When NiVO4 (No. 12) (+3% uniaxial strain parallel to [010]) is calculated with PBEsol+DMFT, the largest lasting moment of a d shell in the paramagnet is 0.813 μB, the largest instantaneous moment of a d shell is 1.447 μB and the mass enhancement of the quasiparticles is 2.988.

When rocksalt BaS is calculated with r2SCANh, the lattice constant a is 6.425 Å. Experimentally, it has a = 6.388 Å (NaCl type, 294 K).

We ran DFT (r2SCAN) on Pd5Ag4Au (P4/mmm) and found that its interband ε2 (3 eV) is 11 and its interband ε2 (5 eV) is 4.6.

When Pb5Ge4Si7 (No. 6) is calculated with hybrid DFT (HSE06), the computed band gap is 0.00 eV.

We ran HSE06+BSE on CH4N2Se (No. 113) and found that its binding energy of the lowest direct exciton is 2.202 eV and its energy of the lowest bright exciton is 3.425 eV.

When TiPd6Au5 (Cmmm) is calculated with DFT (r2SCAN), the permittivity at 633 nm (ε1) is -11 and the permittivity at 633 nm (ε2) is 29.

When SrPdZn2Al (Imm2) is calculated with DFT (r2SCAN) (remark: metallic, and in good metals electrons carry most of the heat), the bulk over shear modulus is 2.94, the longitudinal sound speed is 4.09 km/s, the transverse sound speed is 1.98 km/s, the mean sound speed is 2.22 km/s, the Debye temperature is 243 K and the minimum lattice thermal conductivity is 0.60 W/(m K).

When La2FeRh3As4 (P-4m2) is calculated with DFT (r2SCAN), the volume is 18.6 Å³/atom.